{"compound": "zinc blende AlAs", "system": "under an applied pressure of 4.5 GPa", "method": "PBEsol", "remark": "doubtful", "average linear CTE at room temperature [ppm/K]": 1.692, "measured": "AlAs (F-43m) at ambient pressure: linear thermal expansion coefficient = 5.2 10⁻⁶/K (300 K)"}
{"compound": "CaCl2", "space_group": "Fm-3m, #225", "method": "r²SCAN", "remark": "doubtful: two programs disagree under PBEsol", "average linear CTE at room temperature [ppm/K]": 25.05, "measured": "CaCl2 (Pnnm): linear thermal expansion coefficient = 22.3 10⁻⁶/K (300 to 463 K)"}